HSE06 hybrid DFT predicts that ordered Cs₀.₅Na₂.₅As (space group P3̄m1) has a calculated band-gap energy of 0.00 eV.